DFT-r2SCAN gives InZr3N5 [Pmma] a cell volume V (72 atoms) of 977.0 Å³.

DFT-PBE predicts that Mn3Au3Sn2 [Amm2, #38] has a volume of the unit cell of 294.3 Å³ and a number of atoms in the cell of 16.

DFT-r2SCAN gives NbWMo4 [Cmmm, #65] a volume of the conventional unit cell (Z = 2) of 192.1 Å³ and a volume per atom of 16.01 Å³.

PET-MAD-S 1.6 (machine-learned potential) gives BeGeAs2 [R3m] a conventional cell volume (hexagonal axes, 12 atoms) of 239.8 Å³.

SevenNet-0+D3(BJ) (machine-learned potential) gives anatase-type ZrO2 a volume of the unit cell of 176.6 Å³ and a number of formula units Z of 4.

DFT-HSE06 predicts that ScTi2Si2 [P4/mbm, #127] has a cell volume V (Z = 2) of 160.9 Å³ and a volume per atom of 16.09 Å³.

DFT-r2SCAN predicts that PrB2C2 [P4/mbm, #127] has a unit cell volume (Z = 2) of 113.0 Å³.

r2SCAN+SOC predicts that TiNb2AlC2 [P6_3/mmc, #194] has a cell volume V (12 atoms) of 156.8 Å³.

DFT (LDA) gives Pd2CuZn [P4mm, #99] a unit cell volume of 51.38 Å³ and a number of atoms in the cell of 4.

DFT-r2SCAN gives AuSnSb [P4/nmm, #129] a unit-cell volume of 155.5 Å³ and a number of formula units Z of 2.

r2SCAN+rVV10 predicts that Na2AgAs [Cmcm, #63] has a volume of the unit cell of 356.2 Å³, a number of atoms in the cell of 16 and a volume per atom of 22.26 Å³.

DFT-r2SCAN predicts that Hf4Nb2Mn7 [R-3m] has a unit cell volume (hexagonal axes) of 641.5 Å³, a number of formula units Z of 3 and a volume per atom of 16.45 Å³.

DFT-PBEsol gives Rh2AgGa2 [P4/mbm, #127] a cell volume (Z = 2) of 145.4 Å³.

DFT-PBEsol gives ScIrGa [Pnma] a cell volume of 199.5 Å³ and a number of atoms in the cell of 12.

WC gives SrAuBi [P-6m2, #187] a unit cell volume of 89.63 Å³, a number of formula units Z of 1 and a volume per atom of 29.88 Å³.

DFT-HSE06 gives InB2NSb2 [P3m1, #156] a cell volume V of 104.3 Å³ and a number of atoms in the cell of 6.

r2SCAN+U gives K2MgCrF6 [I4/mmm] a volume of the conventional unit cell of 272.6 Å³, a number of formula units Z of 2 and a volume per atom of 13.63 Å³.

MACE-MPA-0 (machine-learned potential) gives K2NbRuO6 [Fm-3m] a unit cell volume (40 atoms) of 511.7 Å³.

r2SCAN+rVV10 gives Cs3Tb3PuS8 [R-3m, #166] a volume of the conventional unit cell (hexagonal axes) of 1375 Å³ and a number of formula units Z of 3.

DFT-PBEsol predicts that HfSiW2O10 [Pmm2] has a unit cell volume (14 atoms) of 172.9 Å³.

r2SCAN+U gives CaSmNiFeO6 [P-1, #2] a unit cell volume of 217.2 Å³, a number of formula units Z of 2 and a volume per atom of 10.86 Å³.

r2SCAN+rVV10 predicts that eta-Fe5Si3 has a unit cell volume of 181.3 Å³, a number of atoms in the cell of 16 and a volume per atom of 11.33 Å³.

DFT-PBEsol gives CaTiO3 [R3c] a cell volume (hexagonal axes, 30 atoms) of 336.5 Å³.

DFT-PBEsol predicts that TaCSi [P3_212, #153] has a unit cell volume (Z = 3) of 106.4 Å³.